Computed values

compound & symmetry & method & remark & result \\
\hline
triclinic Dy₂Si₂O₇ & - & DFT (r2SCAN) & 4f moments left out & total magnetic moment 0.00 μB/formula unit \\
Al₂Zn₇Cu₉Li & R3m & DFT (r2SCAN) & - & magnetic moment 0.00 μB/formula unit \\
ZrCl₂ & C2/m & r2SCAN+D4 & - & total magnetic moment 0.00 μB per formula unit \\
GdNa₂KBr₆ & R3 & r2SCAN+rVV10 & the magnetic order is undecided & magnetic moment 7.0 μB/formula unit \\
FeO & P4₂/mmc & r2SCAN+U & - & total magnetic moment per formula unit 0.00 μB \\
Mn₄NbTi₅ & P4/mmm & DFT (r2SCAN) & the magnetic order is undecided & total spin moment 0.00 μB per formula unit \\
CrPuH₉ & P6̄m2 & DFT (r2SCAN) & - & total spin moment 0.00 μB/formula unit \\
CrVB₄ & Pmmm & LDA (VWN) & another spin order may be lower & net moment 0.71 μB/formula unit \\
LaPr3Ga4O12 & Pm & hybrid DFT (HSE06) & 4f moments left out & magnetic moment per formula unit 0.00 μB \\
Co₃Ge & P6₃/mmc & DFT (PBEsol) & - & total magnetic moment 2.94 μB/formula unit \\
Gd2B3C2 & Cmmm & mBEEF & other calculations of this phase find no net moment & magnetic moment 14.51 μB/formula unit \\
CrSbTe₃ & Pnma & r2SCAN+rVV10 & - & total spin moment 0.00 μB per formula unit \\